Formula & Space group & Case & Functional & Result \\
\hline
monoclinic SnSi$_{2}$O$_{6}$ & C2/c, monoclinic & - & r2SCAN meta-GGA & electron effective mass at 3° from the a axis 0.45 mₑ; electron effective mass along [010] 0.50 mₑ; electron effective mass at 3° from the normal to the ab plane 0.58 mₑ \\
La2MnRh3Ge4 & P-4m2 & - & r2SCAN meta-GGA & ħω_p 2.84 eV; √⟨v_F²⟩ 3.13 ×10⁵ m/s; product of electrical resistivity ρ and carrier mean free path λ 21.7 ×10⁻¹⁶ Ω m²; lowest plasma frequency ω$_{p}$ 1.39 eV; highest plasma frequency ω$_{p}$ in any direction 3.34 eV; ρλ product along the best axis 16.3 ×10⁻¹⁶ Ω m² \\
monoclinic cadmium beryllium selenide CdBeSe$_{2}$ & Cm, monoclinic & at 600 K & r2SCAN meta-GGA & cubic anharmonic force as a percentage of the harmonic force at classical thermal displacements 28; percent of heat-carrying phonon scattering due to four-phonon processes 21; coherence contribution to lattice thermal conductivity in percent 5 \\
orthorhombic Ir-Cu-In compound IrCuIn$_{2}$ & Amm2, orthorhombic & - & r2SCAN meta-GGA & unscreened plasma energy of the conduction electrons 5.69 eV; lowest principal unscreened plasma frequency 3.78 eV; position of the lowest plasmon resonance 12.26 eV; localized surface plasmon resonance quality factor −ε$_{1}$/ε$_{2}$ at 633 nm 0.09; solar absorptance of an opaque sample 38 %; luminous transmittance of a 10 nm thick film 27 % \\